Computed values

crystal & symmetry & functional & result \\
\hline
C13H19ClGeN2 & P-1 & r²SCAN+rVV10 & electrons per atom (filled shells, N 2p) 3.5; band centre from the valence band top (filled shells, N 2p) -4.89 eV; electrons per atom (filled shells, H 1s) 0.7; band centre from the valence band top (filled shells, H 1s) -5.55 eV; electrons per atom (filled shells, Ge 4s) 1.6; band centre from the valence band top (filled shells, Ge 4s) -5.43 eV \\
La$_{2}$ZnAl$_{3}$ & P6$_{3}$/mmc, hexagonal & r2SCAN & electrons per atom (filled shells, Al 3p) 2.2; band centre from the Fermi level (filled shells, Al 3p) -2.66 eV \\
Ba$_{5}$Al$_{2}$Ge$_{7}$ & C2/m, monoclinic & r2SCAN & electrons per atom (filled shells, Ge 4p) 3.3; band centre from the Fermi level (filled shells, Ge 4p) -2.57 eV \\
Sr$_{2}$AlUO$_{6}$ & Fm$\bar{3}$m, cubic & r²SCAN+U & electrons per atom (filled shells, Al 3p) 0.7; band centre from the valence band top (filled shells, Al 3p) -4.55 eV; electrons per atom (filled shells, U 6d) 1.8; band centre from the valence band top (filled shells, U 6d) -4.14 eV; electrons per atom (filled shells, U 5f) 2.6; band centre from the valence band top (filled shells, U 5f) -1.75 eV \\